Simulation summary

1. Ga₂PAs (P3m1): PET-OMat-S (machine-learned potential) lowest zone-center optical phonon frequency (negative if imaginary) 39.01 1/cm
2. F4̄3m ZrCoBi(110) with a R3̄m RbLaS₂(101̄4) overlayer: r2SCAN+rVV10 work of interfacial separation 0.902 J m⁻², closest atomic contact across the interface 2.40 Å, interfacial dipole shift -1.23 eV
3. Y4Au3Si (Pmm2): r2SCAN K_0 88 GPa
4. NaSrMgBiSe (P4/nmm): HSE06 with spin-orbit coupling calculated band-gap energy 0.78 eV
5. Tl3Cu2NiF9 (P-3m1): r2SCAN+U Cu-projected spin moment magnitude from a calculation with spin-orbit coupling 0.75 Bohr magnetons, Ni-projected spin moment magnitude from a calculation with spin-orbit coupling 1.73 Bohr magnetons
6. ZnCrN₂ (I4̄2d): r2SCAN μ_0M_s 0.52 T, electron spin polarisation at ε_F 99 %
7. hexagonal NiTe: r2SCAN shear modulus 34.6 GPa, Young's modulus of elasticity 85.4 GPa, negative ratio of transverse to axial strain 0.24, D_calc 8.36 g cm⁻³, B 53.2 GPa, elastic anisotropy (universal index) 0.20; vs measured: density 8.47 g/cm³ (imgreite, calculated from X-ray cell), bulk modulus 103 GPa
8. Na₂MoO₃(SeO₃) (P2₁3): r2SCAN (remark: signs depend on the cell's orientation) d14 10.3 pC/N